Calculated properties

[BLYP] cubic V-Mn compound VMn2 (#227): unit cell volume (24 atoms) = 293.8 Å³
[PET-OMAD-S (machine-learned potential)] Cd2V2O7 (C2/m): unit cell volume (22 atoms) = 307.6 Å³
[r²SCAN+U] rhombohedral Co2(SO4)3 (#167): unit-cell volume (hexagonal axes, Z = 6) = 1311 Å³
[SevenNet-0 (machine-learned potential)] trigonal indium gallium aluminum arsenide In2GaAlAs4 (#156): volume of the unit cell = 212.8 Å³, number of formula units Z = 1, volume per atom = 26.60 Å³
[r²SCAN] tetragonal thulium iron silicide TmFe2Si2 (#139): unit-cell volume (10 atoms) = 151.7 Å³
[PET-OMat-S (machine-learned potential)] Rb2CuInF6 (Fm-3m): conventional cell volume = 666.1 Å³, number of formula units Z = 4
[vdW-DF-cx] rhombohedral lithium niobium oxide LiNbO2 (#160): unit cell volume (hexagonal axes) = 116.3 Å³, number of formula units Z = 3
[OFR2] rhombohedral magnesium molybdenum oxide Mg3MoO6 (#146): cell volume (hexagonal axes) = 311.5 Å³, number of formula units Z = 3
[BLYP] SrYB2O6 (R-3): unit-cell volume (hexagonal axes, 30 atoms) = 420.5 Å³, volume per atom = 14.02 Å³
[PET-OMat-S (machine-learned potential)] monoclinic HfSi3O8 (#10): cell volume = 109.7 Å³, number of formula units Z = 1
[PBEsol] GaAlIn2O6 (R3): unit-cell volume (hexagonal axes) = 319.4 Å³, number of atoms in the cell = 30
[SevenNet-l3i5 (machine-learned potential)] rhombohedral thallium cadmium lead bromide Tl2CdPbBr6 (#146): unit cell volume (hexagonal axes, 30 atoms) = 1113 Å³